DFT results

LaNi4Sn2 [I4/mcm]; DFT-PBE; total spin moment 0.00 μB per formula unit
NbScB$_{4}$ [Cmcm]; DFT-r2SCAN; total magnetic moment 0.00 μB per formula unit
Lu$_{7}$Y$_{8}$CoO$_{32}$ [Cm]; DFT-r2SCAN (remark: the magnetic order is undecided); total magnetic moment 4.00 μB per formula unit
Pb$_{2}$Pd$_{3}$S$_{2}$ [Imma]; DFT-r2SCAN; total spin moment 0.00 μB per formula unit
IrSn$_{11}$Sr$_{4}$O$_{16}$ [P1]; DFT-r2SCAN (remark: the magnetic order is undecided); net magnetic moment per formula unit 1.00 μB
Ga$_{2}$Fe$_{2}$S$_{5}$ [P6$_{3}$/mmc]; DFT (LDA) (remark: not the ground state); net magnetic moment per formula unit 7.44 μB
CuMn$_{3}$P$_{2}$ [P$\bar{4}$m2]; DFT-r2SCAN; net magnetic moment per formula unit 3.97 μB
Pu$_{2}$SeS [P4/mmm]; DFT-PBEsol (remark: another spin order may be lower); total magnetic moment 11.27 μB per formula unit
Bi$_{2}$La$_{2}$Ca [Pnma]; DFT-r2SCAN; magnetic moment 1.86 μB per formula unit
Mo$_{4}$K$_{3}$O$_{13}$ [I4/mmm]; DFT-r2SCAN; magnetic moment per formula unit 0.00 μB
Sc$_{7}$B$_{10}$S$_{2}$ [P$\bar{3}$1m]; DFT-r2SCAN; net moment 0.00 μB per formula unit
Mn$_{2}$YSi$_{2}$ [Fmmm]; DFT-PBEsol (remark: doubtful: it relaxed to a cell whose proportions differ from the given one's by over 8%; another spin order may be lower); magnetic moment 3.35 μB/formula unit
CeFe4As12 [Im-3]; DFT-r2SCAN; total spin moment 0.00 μB/formula unit
Ga$_{7}$Cd$_{8}$ScP$_{8}$S$_{8}$ [P1]; r2SCANh; total spin moment 0.00 μB per formula unit
D024 Pt$_{3}$Ti; DFT-r2SCAN; total spin moment 0.00 μB per formula unit
ReV$_{3}$B$_{4}$ [Cm]; DFT-PBE; net magnetic moment 0.00 μB/formula unit
Zr$_{2}$CaSrO$_{6}$ [P4$_{2}$mc]; DFT-PBEsol; magnetic moment 0.00 μB per formula unit
CuMg2AlTe4 [I-4]; HSEsol; net moment 0.00 μB per formula unit
Ba4CaMn2O9 [P321]; r2SCAN+U; net moment 0.00 μB per formula unit
BaSiO$_{3}$ [P2$_{1}$2$_{1}$2$_{1}$]; DFT-HSE06; net magnetic moment per formula unit 0.00 μB
AlFeMnB$_{2}$ [C2/m]; MVS (remark: another spin order may be lower); total magnetic moment 3.67 μB/formula unit
Al$_{2}$FeMn [Fm$\bar{3}$m]; DFT-HSE06; total spin moment 6.32 μB per formula unit
CsNbO2F2 [Pc]; DFT-PBEsol; magnetic moment 0.00 μB/formula unit
MgHfPt2Sb2 [I-42d]; DFT-r2SCAN; total magnetic moment 0.00 μB/formula unit
Na$_{6}$Te$_{5}$ [R$\bar{3}$m]; DFT-r2SCAN; magnetic moment 0.00 μB/formula unit
Ir$_{7}$PdN$_{16}$ [P1]; DFT-r2SCAN; net moment per formula unit 0.00 μB
CuAsTe [Pnma]; r2SCANh; total magnetic moment per formula unit 0.00 μB
GdFeO₃ perovskite; RPBE (remark: in its own antiferromagnetic order); net magnetic moment 0.00 μB per formula unit
Al$_{3}$Cr$_{3}$C [Fd$\bar{3}$m]; DFT-PBEsol (remark: the magnetic order is undecided); net moment per formula unit 0.00 μB
FeZnSb2 [P-3m1]; DFT-PBEsol (remark: other calculations of this phase find no net moment); magnetic moment 1.01 μB/formula unit
Sn$_{3}$Y$_{5}$ [P6$_{3}$/mcm]; DFT-PBE; total magnetic moment 0.00 μB per formula unit
W3VS7Se [P3m1]; DFT-PBEsol; total spin moment 0.40 μB/formula unit